DFT results

Crystal & Space group & Case & Theory & Remark & Result \\
\hline
tetragonal Ru1 Ta3 & P4/mmm, tetragonal & - & LAK & - & cell volume per atom 17.6 A^3/atom \\
hexagonal Ga3 Pd2 Rh1 Sc3 & P-62m, hexagonal & - & r²SCAN & - & cell volume per atom 16.9 A^3/atom \\
F-43m ZnS(110) on Fm-3m AgCl(110), fit 3 & - & - & r2SCAN+rVV10 with HSE06 band edges & - & VBO (ZnS relative to AgCl) -0.0693 eV; CBO (ZnS relative to AgCl) 0.976 eV \\
orthorhombic Al1 In2 Pd1 Pt2 Zr3 & Amm2, orthorhombic & - & r²SCAN & - & N(E$_{F}$) 0.26 per eV per atom \\
CdZn7Se8 & F-43m & holes & HSE06 + spin-orbit coupling & - & Seebeck coefficient (1e+18 cm⁻³ doping, 600 K) 606 μV/K; Seebeck coefficient (1e+19 cm⁻³ doping, 600 K) 409 μV/K; Seebeck coefficient (1e+20 cm⁻³ doping, 600 K) 221 μV/K; Seebeck coefficient (1e+21 cm⁻³ doping, 600 K) 85 μV/K \\
orthorhombic Pd1 Rh1 W1 & Cmcm, orthorhombic & - & r²SCAN & metallic, and in good metals electrons carry most of the heat & ratio of bulk modulus to shear modulus 2.44; speed of longitudinal sound waves 5.40 km/s; shear-wave speed c$_{s}$ 2.78 km/s; Debye-averaged speed of sound 3.11 km/s; θ$_{D}$ 380 K; minimum lattice thermal conductivity 1.0 W/m·K \\
cubic Co1 Cu1 Ga1 Hf1 & F-43m, cubic & - & r²SCAN & - & calculated VBM–CBM gap 0.00 eV \\
orthorhombic As2 La3 O1 & Pnma, orthorhombic & - & r2SCAN+rVV10 & - & La 5d partial density of states at the Fermi level per eV per La atom 0.85; La 4f partial density of states at the Fermi level per eV per La atom 0.087; As 4s partial density of states at the Fermi level per eV per As atom 0.004; As 4p partial density of states at the Fermi level per eV per As atom 0.071; O 2p partial density of states at the Fermi level per eV per O atom 0.060 \\
tetragonal Al1 Fe14 Si1 & P4/mmm, tetragonal & neutral vacant Fe site (site 1 of 5), 32-atom cell, from the pure elements & BEEF-vdW & doubtful: it includes the strain energy of another functional's geometry & E$_{form}$ 2.07 eV \\
monoclinic Au2 Ga4 Sc3 & C2/m, monoclinic & - & GGA-PBEsol & - & N(E) within ~0.4 eV of E$_{F}$ 0.510 states/eV per atom \\
tetragonal Cr1 Cu1 Ga1 O4 & P4$_{1}$22, tetragonal & - & r2SCAN+U & - & Cu–O nearest-neighbor distance 1.96 angstrom; Ga–O nearest-neighbor distance 1.97 angstrom; Cr–O nearest-neighbor distance 1.98 angstrom \\
SbSiSe3 & R-3 & - & r2SCAN + spin-orbit coupling & - & SOC-corrected r2SCAN band gap 0.67 eV \\
rhombohedral Cd1 Mg3 S3 Te1 & R3m, rhombohedral & - & N12 & - & hole effective mass (harmonic mean over directions) 0.588 m_0; arithmetic mean of the Voigt and Reuss shear moduli 18.15 GPa; Hill Young's modulus E$_{H}$ 48.79 GPa; elastic tensor component C$_{11}$ 81.08 GPa; elastic tensor component C$_{12}$ 39.94 GPa \\
orthorhombic Al2 B3 H1 O8 & Pnma, orthorhombic & - & r2SCAN + spin-orbit coupling & - & energy separation of the spin-split valence bands 0.00 meV; valence-band spin-splitting constant 0.00 eV Å; SOC-induced conduction-band spin splitting 0.00 meV; SOC-induced spin-splitting parameter α (conduction band) 0.00 eV Å \\
HfTi4Os & C2/m & - & r²SCAN & - & average interband dielectric loss factor ε″ over the 800–2500 nm band 38 \\
triclinic P4 Pr3 Rb3 S16 & P-1, triclinic & Mg on the Pr site, site 2i at 0.25 0.47 1.0 & r2SCAN+rVV10 with HSE06 band edges & further charges may be stable & emission FWHM at 300 K for electron capture in charge state 0 0.49 eV \\
monoclinic Au2 Ba8 Rh3 & C2/m, monoclinic & - & r²SCAN & - & N(E$_{F}$) 0.54 per eV per atom \\
orthorhombic Mg1 Ta1 & Pmma, orthorhombic & - & r²SCAN & - & enthalpy of formation 0.06 eV/atom \\
orthorhombic La3 Pd2 Si4 Zn2 & Immm, orthorhombic & - & r²SCAN & - & La 5d partial density of states at the Fermi level per eV per La atom 0.88; La 4f partial density of states at the Fermi level per eV per La atom 0.081; Pd 4d partial density of states at the Fermi level per eV per Pd atom 0.32; Zn 3d partial density of states at the Fermi level per eV per Zn atom 0.013; Si 3p partial density of states at the Fermi level per eV per Si atom 0.32 \\
monoclinic Ba1 F10 S2 & C2/c, monoclinic & - & r2SCAN+rVV10 & - & V$_{zz}$(Ba) -14.4 ×10²¹ V/m²; EFG asymmetry (Ba) 0.72; magnitude of the Ba quadrupole coupling constant 82.2 MHz; Ba NQR frequency ν$_{NQR}$ (highest line) 44.5 MHz; V$_{zz}$(S) -15.6 ×10²¹ V/m²; EFG asymmetry (S) 0.13 \\
orthorhombic Ga3 Pd2 Y1 & Cmcm, orthorhombic & - & r²SCAN & - & enthalpy of formation -0.71 eV/atom \\
NaCaPO4 & Pnma & - & HSE & - & calculated VBM–CBM gap 6.58 eV \\
HZO (HfZrO$_{4}$) & Pc, monoclinic & Sc on the Hf site next to H at an interstitial site, an ordered alloy & r²SCAN & - & E$_{bind}$ ((Sc$_{Hf}$-H$_{i}$)$^{+}$ formed from Sc$_{Hf}^{0}$ + H$_{i}^{+}$, positive = bound) 0.21 eV; E$_{bind}$ ((Sc$_{Hf}$-H$_{i}$)$^{0}$ formed from Sc$_{Hf}^{-}$ + H$_{i}^{+}$, positive = bound) 0.40 eV; E$_{bind}$ ((Sc$_{Hf}$-H$_{i}$)$^{2-}$ formed from Sc$_{Hf}^{-}$ + H$_{i}^{-}$, positive = bound) 0.00 eV \\
triclinic Au1 Ba1 S6 & P-1, triclinic & - & r2SCAN+rVV10 & - & S rms displacement from equilibrium along a, ⟨u_a²⟩^(1/2), at 298 K 0.127 angstrom; RMS atomic displacement (S, b axis, 298 K) 0.132 angstrom; S c-axis RMS displacement at 298 K 0.145 angstrom \\
Zr2ON2 & P1 & O on N's site, site 1a at 0.49 0.8 0.52 & r2SCAN with HSE06 band edges & - & (+/0) donor level above the valence band 2.64 eV; (+/0) donor level below the conduction band 0.01 eV \\
PdCu4Zn4 & I4/mmm & - & r²SCAN & - & mean Bader charge on palladium atoms -0.61 e; mean Bader charge on copper atoms -0.08 e; mean Bader charge on zinc atoms 0.24 e \\
orthorhombic B1 Cu1 Sc1 & Cmcm, orthorhombic & - & r²SCAN & - & first-neighbor distance r(B–B) 1.77 angstrom; Cu–B nearest-neighbor distance 2.44 angstrom; Sc–B nearest-neighbor distance 2.49 angstrom \\
tetragonal Ni9 Rh1 Ti2 & P4/mmm, tetragonal & neutral vacant Ni site, site 1c at 0.5 0.5 0, Ni-rich & r²SCAN & - & formation energy without structural relaxation 1.58 eV; net magnetic moment change Δμ 0.6 μ_B \\
monoclinic F8 Li2 Na1 Ti1 & P2/m, monoclinic & - & r²SCAN & - & electron band mass 12.00 m_0 \\
orthorhombic Pd2 Ta1 & Immm, orthorhombic & +2.4% biaxial strain in the (001) plane & LDA & - & calculated VBM–CBM gap 0.00 eV \\
hexagonal Ba1 Hg6 Na1 & P-6m2, hexagonal & - & the RPA on formation and cohesion (on r2SCAN's orbitals) & - & random-phase-approximation (RPA) formation energy -0.36 eV/atom; cohesive energy E$_{coh}$ from ACFDT-RPA 1.01 eV/atom \\
monoclinic Br1 I1 Zr1 & P2$_{1}$/m, monoclinic & - & HSE & - & calculated min. direct gap 0.71 eV; bandgap calculated with spin–orbit coupling (SOC) 0.60 eV; calculated lowest direct energy gap with spin–orbit effects 0.72 eV \\